According to optB86b-vdW, LaCo in Cmcm (remark: other calculations of this phase find no net moment) has a total magnetic moment per formula unit of 0.51 μB.
At the r²SCAN level, ReAs2 in P63/mmc shows a net moment of 0.00 μB/formula unit.
At the GGA-PBE level, tetragonal ZnSO2 in I-42d shows a total magnetic moment of 0.00 μB/formula unit.
According to r²SCAN, Ca2Bi2O7 in Imma has a magnetic moment of 0.00 μB per formula unit.
According to r²SCAN+rVV10, monoclinic MgIn3SnP5 in P2_1 has a total spin moment per formula unit of 0.00 μB.
At the HSEsol level, RbGe2SiP3 in Pmc21 shows a magnetic moment per formula unit of 0.00 μB.
According to r²SCAN, Li2NdPb6 in F-43m (remark: 4f moments left out) has a total spin moment of 0.00 μB/formula unit.
At the r²SCAN+rVV10 level, rhombohedral Sn4As3 in R-3m shows a net magnetic moment of 0.00 μB/formula unit.
According to r²SCAN+rVV10, cubic TlInCl2 in Fm-3m has a magnetic moment of 0.00 μB/formula unit.
At the r²SCANh level, alpha-germanium monotelluride in R3m shows a magnetic moment per formula unit of 0.00 μB.
At the r²SCAN level, monoclinic potassium fluoroselenite in P2_1/m shows a total magnetic moment of 0.00 μB/formula unit.
According to r²SCAN+SOC, rhombohedral rubidium hexafluororuthenate(V) in R-3m (remark: other calculations of this phase find no net moment) has a total spin moment per formula unit of 2.99 μB.
At the SOGGA level, tetragonal CoFe3Ni4 in P4/mmm shows a total spin moment per formula unit of 11.83 μB.
At the r²SCAN level, monoclinic La2CuAl in P2_1/m shows a total spin moment of 0.00 μB/formula unit.
According to r²SCAN+rVV10, rhombohedral hafnyl nitrate in R-3 has a total magnetic moment of 0.00 μB per formula unit.
At the r²SCAN+rVV10 level, zincblende cadmium selenide shows a total spin moment of 0.00 μB per formula unit.